cooperite (PtS) | DFT-PBEsol | unit cell volume (Z = 2) 73.22 Å³